DFT results

## Nb₄Ru₅Zn in No. 123
DFT (PBEsol) results
volume of the conventional unit cell: 150.4 Å³
number of atoms in the cell: 10